Calculated properties

With DFT-r2SCAN, we obtain for Tl₂SnZn₂Te₄ (C2/m) a hole mass (harmonic mean over directions) of 0.347 m_e.
With DFT-PBEsol, we obtain for wurtzite CdSe (P6₃mc) (+2.25% [0001]/[112̄0] shear strain) a hole mass (harmonic mean over directions) of 0.164 m_e, an energy relative to the unstrained cell of 0.572 meV/atom and a shear stress of 0.290 GPa. In experiments on unstrained CdSe (P63mc), the hole mass is 0.6 m_e (density-of-states).